| Compound | Symmetry | Theory | Specific heat c at T = 300 K [J g⁻¹ K⁻¹] |
|---|---|---|---|
| lead tin telluride (PbSnTe2) | R3m | r2SCAN+rVV10 | 0.171 |
| Zn2TeSe | I-42d | r2SCAN+rVV10 | 0.284 |
| zinc-blende cadmium selenide | - | r2SCAN+rVV10 | 0.252 |
| magnesium zinc selenide (MgZn3Se4) | I-42m | r²SCAN | 0.352 |